- NbScSi in No. 129: HSE03 cell volume (6 atoms) 111.0 Å³